Calculated properties

According to r2SCAN+rVV10, Ag7Sn3 (C2/m) has a unit cell volume of 380.6 Å³ and a number of atoms in the cell of 20.
According to r2SCAN, at 300 K with vibrations, chalcopyrite SnZnP₂ has a unit cell volume (Z = 4) of 364.3 Å³.